Computed values

When the (110) monoclinic Ba3LaS4 surface (P2/c) (film thickness 11.1 Å) is calculated with r2SCAN, the work function is 1.4 eV.